RuCuAl2 intermetallic [No. 225] by LDA => lowest zone-center optical phonon frequency (negative if imaginary) 158.2 cm^-1, average linear CTE at 300 K 10.95 ppm/°C, Grüneisen γ(300 K) 2.068, heat capacity at 300 K under constant pressure 92.84 J/(mol K), third-law entropy at 298.15 K 112.32 J/(mol K)
Ni2GaAl [P4/mmm] by PET-OMAD-S (machine-learned potential) => lowest zone-center optical phonon frequency (negative if imaginary) 154.8 cm^-1, average linear CTE at 300 K 16.34 ppm/°C, Grüneisen γ(300 K) 2.335, heat capacity at 300 K under constant pressure 95.48 J/(mol K), third-law entropy at 298.15 K 123.96 J/(mol K)